| formula | space group | functional | remark | max. phonon frequency [cm⁻¹] |
|---|---|---|---|---|
| La3PdGa5O14 | P321, trigonal | r²SCAN | has imaginary modes | 764 |